Within r2SCAN meta-GGA, sodium fluoride (NaF) in Cmcm is found to have a cell volume V of 97.12 Å³, a number of formula units Z of 4 and a volume per atom of 12.14 Å³.
Within BEEF-vdW, K₂CoO₂F in P-3m1 is found to have a volume of the conventional unit cell (Z = 1) of 80.97 Å³.
Within r2SCAN meta-GGA, ErCoB₄ in Pbam is found to have a volume of the conventional unit cell (Z = 4) of 223.0 Å³ and a volume per atom of 9.290 Å³.
SrAgTaS₄ in P2₁/m was studied in r2SCAN meta-GGA, where its cell volume V equals 354.2 Å³, its number of atoms in the cell equals 14 and its volume per atom equals 25.30 Å³.
Within PBEsol+D3(BJ), rhombohedral antimony selenide is found to have a volume of the unit cell (hexagonal axes) of 371.5 Å³, a number of formula units Z of 3 and a volume per atom of 24.77 Å³.
Within PET-MAD-S 1.6 (machine-learned potential), rock-salt HfC in Fm-3m is found to have a unit-cell volume of 99.99 Å³ and a number of formula units Z of 4.
Within EAM (force field), TaPt in Cmcm is found to have a conventional cell volume of 136.2 Å³ and a number of atoms in the cell of 8.
Within r2SCAN meta-GGA, CaLaH₄F in R3m is found to have a unit-cell volume (hexagonal axes) of 269.4 Å³ and a number of atoms in the cell of 21.